Calculated properties

When the Ta-Ni-Al compound Ta₄NiAl (P4/mcc) is calculated with r2SCAN, the dNN(Al–Al) is 2.48 Å, the dNN(Ni–Ni) is 2.48 Å and the Ta–Ni nearest-neighbor distance is 2.59 Å.
We ran r2SCAN on SrZr2N2S2 (Immm) and found that its calculated minimum direct band gap is 2.30 eV.
When the (101) surface of IrNiSn4 (P4/mmm) (10.9 Å film) is calculated with r2SCAN+rVV10 (remark: doubtful), the electron work function is 4.43 eV.
When RhZn2Ge (P63/mmc) is calculated with r2SCAN, the K0 is 138 GPa.
We ran r2SCAN+rVV10 on Cu₃VS₄ (110)/copper tantalum sulfide (110), lattice match 2 and found that its separation work is 1.69 J/m², its minimum distance across the interface d_min is 2.27 Å and its dipole-induced potential shift at the interface is -0.0499 eV.
When β-Be is calculated with r2SCAN, the reflectivity (450 nm) is 43 %, the reflectivity (550 nm) is 39 %, the reflectivity (633 nm) is 42 % and the reflectivity (650 nm) is 44 %.
We ran r2SCAN on RbMgAsS3 (P21/m) and found that its r2SCAN gap without SOC is 1.55 eV.
When mercury zinc sulfide (Hg₅Zn₇S₁₂) (C2) is calculated with r2SCANh, of the electrons alone, at long wavelengths, the Δn is 0.025 and the index of refraction is 2.494.
When Ni14IrZn (Amm2) is calculated with r2SCAN, the resistivity × MFP, worst axis is 11.6 ×10⁻¹⁶ Ω m² and the spin polarisation of the current is 48 %.
When Sc4GeO8 (C2/m) is calculated with LDA (remark: doubtful: it includes the strain energy of another functional's geometry), the enthalpy of formation is -3.45 eV/atom.
When Al2VO5 (C2/c) is calculated with r2SCANh, the mean atomic volume is 9.1 Å^3/atom.
We ran r2SCAN on BaTiTeO₆ (P-31c) and found that its one-dimensional rms displacement of Ba atoms at 0 K is 0.040 Å, its one-dimensional rms displacement of Ti atoms at 0 K is 0.042 Å, its one-dimensional rms displacement of Te atoms at 0 K is 0.031 Å and its one-dimensional rms displacement of O atoms at 0 K is 0.058 Å.
When Ni₃GeTe₄ (I-42m) is calculated with r2SCAN, the enthalpy of formation is -0.09 eV/atom.
When C₁₂H₈MnN₈ (P2₁) is calculated with r2SCAN+rVV10, the energy offset ΔE to the next same-spin valence band is 0.03 eV.
We ran r2SCAN+rVV10 on Ba2InZrSe5 (Cmc21) and found that its ⟨q_Bader⟩(Ba) is 1.44 e, its ⟨q_Bader⟩(In) is 1.07 e, its ⟨q_Bader⟩(Zr) is 1.81 e and its ⟨q_Bader⟩(Se) is -1.15 e.
When AgWO4 (P2/c) is calculated with r2SCAN, the E_hull is 44 meV/atom, the E_coh is 5.26 eV/atom, the density is 7.82 g cm⁻³ and the formation enthalpy with spin-orbit coupling is -1.550 eV/atom.